First-principles data

formula & symmetry & case & functional & remark & result \\
\hline
ScCuTlCl$_{6}$ & C2 & - & r²SCAN+rVV10 & - & formation energy -1.6 eV per atom \\
V$_{2}$Ti$_{3}$ & R-3m & - & DFT (PBEsol) & - & formation energy 0.1 eV per atom \\
NbHf$_{2}$AlO$_{8}$ & I-4m2 & - & RS-DDH & - & computed smallest direct gap 4.615 eV \\
Mg$_{2}$CaN$_{2}$ & P-3m1 & Nd substituting for Ca, at the allowed chemical potentials that minimize its formation energy & r²SCAN with HSE06 band edges & further charges may be stable & formation energy with Fermi level at valence band top (charge +1) -1.47 eV; formation energy with Fermi level at valence band top (charge -1) 5.07 eV \\